Calculated properties

When monoclinic calcium gallium oxide Ca3Ga2O6 [No. 14] is calculated with DFT-r2SCAN, the unit cell volume (Z = 2) is 333.1 Å³. When orthorhombic zirconium platinum cobalt germanide ZrPtCo5Ge6 [No. 35] is calculated with DFT-PBE, the unit cell volume (Z = 2) is 365.7 Å³ and the volume per atom is 14.06 Å³. We ran MACE-MPA-0 (machine-learned potential) on tetragonal titanium telluride TiTe4 [No. 124] and found that its unit cell volume is 297.9 Å³ and its number of formula units Z is 2. When Ca4Au2BiP [P2/m] is calculated with DFT-r2SCAN, the unit cell volume (8 atoms) is 198.4 Å³. We ran DFT-PBEsol on trigonal InGa5Bi6 intermetallic [No. 156] and found that its unit cell volume (12 atoms) is 393.7 Å³ and its volume per atom is 32.81 Å³. We ran revTPSS on B2 ScRu [Pm-3m] and found that its unit cell volume (2 atoms) is 32.10 Å³ and its volume per atom is 16.05 Å³. We ran PET-OMat-S (machine-learned potential) on SnGe2Si2 [P1] and found that its unit cell volume (20 atoms) is 490.9 Å³. When cubic Sr6SnSiO2 [No. 225] is calculated with DFT-r2SCAN, the unit cell volume is 1061 Å³ and the number of formula units Z is 4.